Calculated properties

* hexagonal molybdic anhydride (MoO3) [No. 185]: r²SCAN cell volume V (Z = 6) 366.5 Å³
* Ti3VC2P2 [P-3m1]: r²SCAN cell volume V (Z = 2) 194.5 Å³
* Ta6SnAu [Pm-3]: GGA-PBEsol cell volume V 142.2 Å³, number of atoms in the cell 8
* tetragonal bismuth zinc titanate (Bi2ZnTiO6) [No. 107]: r²SCAN+rVV10 cell volume V 261.6 Å³, number of atoms in the cell 20
* CuHgSi3P5 [C2]: HSE cell volume V 767.2 Å³, number of formula units Z 4, volume per atom 19.18 Å³
* trigonal Ge2Te3 [No. 162]: r²SCAN+rVV10 cell volume V 294.9 Å³, number of atoms in the cell 10
* orthorhombic Li2PdO2 [No. 71]: r²SCAN cell volume V (10 atoms) 103.4 Å³, volume per atom 10.34 Å³
* orthorhombic Pt5Ga3 [No. 55]: HSE03 cell volume V 238.0 Å³, number of atoms in the cell 16
* NaBa3P [P63/mmc]: PET-OMat-S (machine-learned potential) cell volume V (10 atoms) 551.2 Å³
* tetragonal lithium tetrahydridoborate (LiBH4) [No. 137]: r²SCAN cell volume V 92.64 Å³, number of formula units Z 2, volume per atom 7.720 Å³
* Al3P2As [Cc]: GFN1-xTB (tight binding) cell volume V (24 atoms) 514.0 Å³
* tetragonal Cs2SrF4 [No. 139]: GGA-PBEsol cell volume V (14 atoms) 327.2 Å³
* hexagonal LiNbTe2 [No. 194]: HSE cell volume V (8 atoms) 178.7 Å³, volume per atom 22.33 Å³
* monoclinic BaZn(BF4)F3 [No. 11]: r²SCAN+rVV10 cell volume V (Z = 2) 251.2 Å³, volume per atom 12.56 Å³
* rhombohedral Sn2GeSe6 [No. 148]: LDA cell volume V (hexagonal axes, 27 atoms) 637.1 Å³
* cubic Y3InO [No. 221]: MACE-MPA-0 (machine-learned potential) cell volume V 112.2 Å³, number of atoms in the cell 5, volume per atom 22.44 Å³
* orthorhombic cadmium niobate (Cd2Nb2O7) [No. 46]: r²SCAN cell volume V (44 atoms) 563.2 Å³
* monoclinic BaZn2AlGe [No. 5]: GGA-PBEsol cell volume V 211.1 Å³, number of atoms in the cell 10
* NiFe2O4 [P4122]: r²SCAN+U cell volume V (Z = 4) 291.8 Å³
* trigonal CaLaZnCu [No. 156]: PET-OMat-S (machine-learned potential) cell volume V 105.8 Å³, number of formula units Z 1
* tetragonal Ba2SO [No. 115]: GGA-PBEsol cell volume V (4 atoms) 129.9 Å³
* trigonal Cd2Al3 [No. 164]: HSE cell volume V 108.9 Å³, number of atoms in the cell 5
* tetragonal Y2Te [No. 139]: GGA-PBEsol cell volume V (Z = 4) 315.4 Å³
* TiNbAl6 [P4/mmm]: r²SCAN+rVV10 cell volume V 125.1 Å³, number of atoms in the cell 8
* tetragonal SnCd3Te4 [No. 121]: LAK cell volume V 643.6 Å³, number of atoms in the cell 16
* tetragonal ordered Mg0.75Zn0.25O [No. 123]: revPBE+D3(BJ) cell volume V (8 atoms) 75.86 Å³, volume per atom 9.482 Å³
* Sn2BO3Br [P321]: HSE cell volume V (7 atoms) 138.1 Å³
* ZrSH2 [R3m]: GGA-PBEsol cell volume V (hexagonal axes, 12 atoms) 131.5 Å³
* MgCdHgSe3 [P3m1]: LDA cell volume V (Z = 1) 160.5 Å³, volume per atom 26.75 Å³
* L12 Fe3Pd [Pm-3m]: r²SCAN cell volume V (Z = 1) 52.12 Å³, volume per atom 13.03 Å³
* tetragonal Au5Zn4Sn [No. 123]: GGA-PBEsol cell volume V 165.1 Å³, number of atoms in the cell 10, volume per atom 16.51 Å³
* orthorhombic ordered HgTe0.5S0.5 [No. 69]: r²SCAN cell volume V 846.0 Å³, number of atoms in the cell 32